Calculated properties

- orthorhombic perovskite LaInO3, element: O: r2SCAN, harmonic first phonon band gap edge ratio from r2SCAN (upper/lower, 1 when there is no gap) 1.03, vibrational zero-point energy at the r²SCAN level 52.7 meV/atom, S_vib(298 K, r2SCAN) 120.5 J/(mol K), average vibrational frequency of O (r2SCAN) 369 cm⁻¹, mean force constant of O (r2SCAN) 147 N/m, r2SCAN rms vibrational amplitude of O per Cartesian direction at 0 K 0.0597 angstrom